Simulation summary

TaNbP2 [P4/mmm, No. 123] | DFT-PBEsol | volume of the conventional unit cell: 63.14 Å³ | number of formula units Z: 1
TaFeCoSi [F-43m, No. 216] | PET-OMat-S (machine-learned potential) | unit cell volume: 202.1 Å³ | number of formula units Z: 4
Mo2CrGa [Ama2, No. 40] | DFT (r2SCAN) | conventional cell volume: 229.1 Å³ | number of atoms in the cell: 16
MgCdS2 [P3m1, No. 156] | CHGNet 0.3.0+D3(BJ) (machine-learned potential) | unit cell volume: 94.56 Å³ | number of formula units Z: 1
YV2CoH6 [Amm2, No. 38] | PET-OMat-S (machine-learned potential) | volume of the conventional unit cell: 163.3 Å³ | number of atoms in the cell: 20
SrNiZn11 [C2/m, No. 12] | DFT (r2SCAN) | cell volume V (Z = 2): 400.9 Å³
InAlPSb [R3m, No. 160] | MACE-MPA-0+D3(BJ) (machine-learned potential) | unit-cell volume (hexagonal axes): 323.7 Å³ | number of formula units Z: 3
Sc2CuGa3 [P3m1, No. 156] | DFT-PBEsol | unit cell volume (6 atoms): 100.6 Å³ | volume per atom: 16.77 Å³